Nb7W [I4/mmm] was studied in DFT (PBEsol), where its volume of the conventional unit cell (Z = 2) equals 275.6 Å³ and its volume per atom equals 17.23 Å³.
Within DFT (PBEsol), V2CSi [R-3m] is found to have a conventional cell volume (hexagonal axes, Z = 3) of 134.8 Å³ and a volume per atom of 11.24 Å³.
Within DFT-LDA, BaPdGe3 [I4mm] is found to have a cell volume (Z = 2) of 207.3 Å³ and a volume per atom of 20.73 Å³.
CdSbAs [C2] was studied in r2SCAN+rVV10, where its volume of the conventional unit cell (Z = 4) equals 335.8 Å³ and its volume per atom equals 27.98 Å³.
K2OsO2Br3Cl [Fmm2] was studied in DFT-LDA, where its conventional cell volume equals 832.9 Å³, its number of atoms in the cell equals 36 and its volume per atom equals 23.14 Å³.
Within SevenNet-l3i5 (machine-learned potential), Ni5SiAs [P4/mmm] is found to have a conventional cell volume (Z = 1) of 84.11 Å³ and a volume per atom of 12.02 Å³.
Li2EuGeS4 [I-42m] was studied in vdW-DF2, where its unit-cell volume equals 354.4 Å³ and its number of formula units Z equals 2.
ScMnGe [Pnma] was studied in SevenNet-l3i5 (machine-learned potential) (remark: not the ground state), where its conventional cell volume equals 200.9 Å³ and its number of formula units Z equals 4.
Within r2SCAN+rVV10, K2Cu2GeS4 [C222] is found to have a cell volume V of 394.2 Å³ and a number of atoms in the cell of 18.
Within TM, LaIrAs2 [R-3m] is found to have a volume of the conventional unit cell (hexagonal axes) of 240.6 Å³ and a number of formula units Z of 3.
NaCuC2 [P4/mmm] was studied in DFT (PBEsol), where its unit cell volume (4 atoms) equals 68.00 Å³.
Ba3Ta2O8 [R-3m] was studied in SevenNet-0 (machine-learned potential), where its unit cell volume (hexagonal axes, 39 atoms) equals 709.5 Å³.
Within MACE-MPA-0 (machine-learned potential), Ba2Y2Sn2O [I4/mmm] is found to have a unit cell volume of 428.0 Å³ and a number of formula units Z of 2.
Within DFT (PBE), magnesium tin nitride [R3m] is found to have a unit cell volume (hexagonal axes, 12 atoms) of 173.0 Å³.
Within r2SCAN meta-GGA, hexagonal Ni2In [P63/mmc] is found to have a cell volume V (6 atoms) of 81.62 Å³.
Ti2S [P63/mmc] was studied in mBEEF, where its cell volume equals 95.63 Å³ and its number of formula units Z equals 2.
Within SOGGA11, Cd2Hg4Se3S3 [P1] is found to have a volume of the unit cell of 364.1 Å³ and a number of formula units Z of 1.
Within DFT (PBEsol), Ca2BiF [P21/c] is found to have a unit-cell volume of 410.7 Å³ and a number of atoms in the cell of 16.
Within PET-OMat-S (machine-learned potential), LaZr2Ru2 [I4/mmm] is found to have a volume of the unit cell (Z = 2) of 227.2 Å³.
Within rev-vdW-DF2, Os3O6Br5Cl [Fmm2] is found to have a conventional cell volume (Z = 4) of 1237 Å³.
Within r2SCAN+rVV10, Er3Au3Sb4 [I-43d] is found to have a cell volume of 936.4 Å³ and a number of atoms in the cell of 40.
alpha-lanthanum sesquisulfide was studied in r2SCAN+rVV10, where its cell volume (Z = 4) equals 498.8 Å³.
Within optPBE-vdW, InGa4PBi4 [R3m] is found to have a cell volume (hexagonal axes) of 976.3 Å³ and a number of formula units Z of 3.
K5As4 [P1] was studied in r2SCAN+rVV10, where its cell volume V (27 atoms) equals 940.7 Å³.